HSE06 hybrid DFT gives HfRuCoAl in F-43m a unit cell volume of 227.5 Å³ and a number of formula units Z of 4. PET-OMAD-S (machine-learned potential) predicts that Zn2STe in R3m has a cell volume V (hexagonal axes) of 281.8 Å³ and a number of formula units Z of 3. RPBE predicts that delafossite copper scandium oxide in R-3m has a cell volume V (hexagonal axes) of 161.5 Å³ and a number of formula units Z of 3. DFT (PBEsol) predicts that B2AlAs3 in P3m1 has a volume of the unit cell of 196.0 Å³ and a number of atoms in the cell of 12. optPBE-vdW predicts that IrSnSe4 in P-1 has a volume of the conventional unit cell of 147.5 Å³ and a number of formula units Z of 1. r2SCAN meta-GGA gives ScZrTa2N4 in P-3m1 a volume of the unit cell of 87.92 Å³ and a number of formula units Z of 1. r2SCANh predicts that YMg5Al9C10 in P1 has a volume of the unit cell (Z = 1) of 296.5 Å³. r2SCAN+rVV10 gives PbDy2Te4 in Pnma a unit cell volume (28 atoms) of 945.8 Å³ and a volume per atom of 33.78 Å³. r2SCAN+U predicts that MnPd2F6 in P2 has a cell volume V (Z = 2) of 241.2 Å³ and a volume per atom of 13.40 Å³. DFT (PBEsol) predicts that YbSbO4 in I41/amd has a cell volume V of 335.6 Å³, a number of formula units Z of 4 and a volume per atom of 13.98 Å³. r2SCAN meta-GGA predicts that matlockite-type barium fluoroiodide in P4/nmm has a conventional cell volume of 176.2 Å³ and a number of atoms in the cell of 6. r2SCAN meta-GGA gives KInF3 in Fm-3m a unit cell volume (Z = 8) of 773.2 Å³. GFN1-xTB (tight binding) predicts that ordered InP0.75As0.25 in R-3m has a unit-cell volume (hexagonal axes, 24 atoms) of 476.2 Å³. DFT (PBEsol) predicts that RuCoAl2 in Cmmm (remark: doubtful: it relaxed to a cell whose proportions differ from the given one's by over 8%) has a unit cell volume of 98.32 Å³ and a number of atoms in the cell of 8. r2SCAN meta-GGA predicts that Gd2Si2O7 in P-1 has a volume of the unit cell of 542.5 Å³, a number of formula units Z of 4 and a volume per atom of 12.33 Å³. r2SCAN+rVV10 predicts that Ce3OsI3 in P21/m has a unit cell volume of 488.2 Å³, a number of atoms in the cell of 14 and a volume per atom of 34.87 Å³. r2SCAN meta-GGA predicts that RbNa2LiF4 in Cmcm has a cell volume V of 441.0 Å³, a number of formula units Z of 4 and a volume per atom of 13.78 Å³. DFT (PBE) predicts that Ba2CoNbO6 in P4/mmm has a unit-cell volume of 136.3 Å³ and a number of atoms in the cell of 10. r2SCAN meta-GGA gives TiV2 in Fd-3m a volume of the unit cell of 355.6 Å³ and a number of formula units Z of 8. optPBE-vdW predicts that BeZnPb2Sb2As2 in P1 has a conventional cell volume of 233.8 Å³, a number of atoms in the cell of 8 and a volume per atom of 29.22 Å³. DFT-LDA predicts that 1T-tantalum diselenide has a cell volume V (Z = 1) of 61.58 Å³ and a volume per atom of 20.53 Å³. r2SCAN meta-GGA predicts that Tl3In5S8 in Cc has a unit cell volume (64 atoms) of 1813 Å³. HSE06 hybrid DFT predicts that NbMo3Co3 in P-6m2 has a unit cell volume of 92.57 Å³ and a number of atoms in the cell of 7. r2SCAN meta-GGA gives lead molybdenum sulfide Chevrel phase a unit cell volume (hexagonal axes) of 864.0 Å³ and a number of atoms in the cell of 45. HSE06+D3 gives K2ZnSn2Se6 in P4/ncc a conventional cell volume of 1238 Å³ and a number of atoms in the cell of 44. DFT (PBEsol) predicts that mercuric sulfide (HgS) in P63mc has a unit cell volume (Z = 4) of 204.3 Å³. DFT (PBEsol) gives FeCo2Al3 in P4/mmm a volume of the unit cell of 67.90 Å³ and a number of atoms in the cell of 6. r2SCAN+D4 predicts that B16TeSe15 in Cm has a cell volume of 1066 Å³ and a number of formula units Z of 2. MACE-MPA-0 (machine-learned potential) predicts that In3AlN3Sb in R3m has a unit cell volume (hexagonal axes) of 477.4 Å³, a number of atoms in the cell of 24 and a volume per atom of 19.89 Å³. DFT (PBEsol) gives cubic cadmium(II) fluoride a cell volume of 156.9 Å³ and a number of atoms in the cell of 12. PET-MAD-S 1.6 (machine-learned potential) gives InGaSn4P2 in P-6m2 a unit cell volume of 193.0 Å³, a number of atoms in the cell of 8 and a volume per atom of 24.13 Å³. PET-MAD-S 1.6 (machine-learned potential) gives niobium subcarbide (Nb2C) in P-3m1 a unit cell volume (3 atoms) of 42.54 Å³ and a volume per atom of 14.18 Å³.